Simulation summary

Task: estimate the MACE-MPA-0 (machine-learned potential) result for Mn4PtPd2Ni3 (P4mm).
Answer: unit cell volume (Z = 1) 137.2 Å³